Task: estimate the DFT (r2SCAN) result for Rb2Cu2ThS4 (space group C2/m).
Answer: formation energy -1.42 eV per atom